Simulation summary

| formula | symmetry | theory | result |
|---|---|---|---|
| CoPt₂ | P-3m1 | r2SCAN | bulk modulus B0 234 GPa |
| Zn₄BeO₅ | P2₁ | r2SCAN | ΔEf -1.9 eV/atom |